{"formula": "Zr₂PtAl₃ intermetallic", "sg": "R3̄m, No. 166", "xc": "DFT (r2SCAN)", "bulk modulus [GPa]": 146}
{"formula": "hafnium titanium indium nitride (HfTi₂InN)", "sg": "P4/mmm, No. 123", "xc": "DFT (r2SCAN)", "permittivity at 633 nm (ε1)": 12, "permittivity at 633 nm (ε2)": 15}
{"formula": "germanium/Ga₀.₆₂₅In₀.₃₇₅P heterostructure, coherently strained to (110)-oriented GaAs", "xc": "HSE06+SOC", "hole barrier from the first layer into the second [eV]": 0.975, "computed first layer's gap [eV]": 0.711, "computed second layer's gap [eV]": 1.93}
{"formula": "chalcopyrite BeSiAs₂", "xc": "the RPA on formation and cohesion (on r2SCAN's orbitals)", "remark": "from grey As", "formation energy by the RPA [eV per atom]": -0.32}
{"formula": "Al(SeH)Se", "sg": "Pm", "xc": "r2SCAN+rVV10 shifted to the HSE06 gap", "onset of direct absorption at 1 per μm [eV]": 4.04, "computed onset above band gap [eV]": 0.24, "onset of direct absorption at 10 per μm [eV]": 4.47, "direct absorption at 589 nm [per μm]": 0.00, "efficiency of an ideal solar cell 0.5 μm thick by direct absorption [%]": 0.0}
{"formula": "Ge2SbS3", "sg": "P21/m", "xc": "r2SCAN+rVV10", "interband ε2 (3 eV)": 12, "interband ε2 (5 eV)": 12}
{"formula": "YbZnSn intermetallic", "sg": "P6₃mc, No. 186", "xc": "DFT (r2SCAN)", "permittivity at 633 nm (ε1)": 23, "permittivity at 633 nm (ε2)": 16}
{"formula": "BaSrMgWO₆", "sg": "F4̄3m, No. 216", "case": "under an applied pressure of 7.5 GPa", "xc": "DD-r2SCANH", "computed band gap [eV]": 5.1}